Computed values

[PBE+D3(BJ)] SbAlP2 (P-4m2): volume of the unit cell (4 atoms) = 97.01 Å³
[r2SCAN+U] VFeSr2O6 (Cmmm): conventional cell volume = 468.0 Å³, number of formula units Z = 4
[DFT (PBEsol)] Ge3C (Imm2): volume of the conventional unit cell (Z = 4) = 275.2 Å³
[r2SCAN+rVV10] AgMgF3 (Pnma): unit-cell volume (Z = 4) = 233.6 Å³, volume per atom = 11.68 Å³
[DFT (PBE)] YNb3C3 (P-6m2): volume of the unit cell = 114.1 Å³, number of formula units Z = 1, volume per atom = 16.30 Å³
[r2SCAN+D3(BJ)-ATM] sulvanite-type TaCu3S4 (P-43m): unit-cell volume (8 atoms) = 162.2 Å³
[DFT (PBEsol)] CdPtLi2 (F-43m): cell volume V = 249.0 Å³, number of atoms in the cell = 16, volume per atom = 15.56 Å³
[r2SCAN+rVV10] Sn4NiPd2 (R-3m): conventional cell volume (hexagonal axes) = 419.1 Å³, number of formula units Z = 3
[r2SCAN meta-GGA] Al4InAu3Sr2 (P-4m2): unit-cell volume (10 atoms) = 218.6 Å³
[r2SCAN meta-GGA] Fe2LaSi2 (I4/mmm): unit cell volume (Z = 2) = 162.4 Å³, volume per atom = 16.24 Å³
[r2SCAN+D3(BJ)] Ga3AlSe3S (P3m1): cell volume = 380.4 Å³, number of formula units Z = 2, volume per atom = 23.78 Å³
[r2SCAN meta-GGA] Mn4SiSe8 (F-43m): unit cell volume = 1135 Å³, number of formula units Z = 4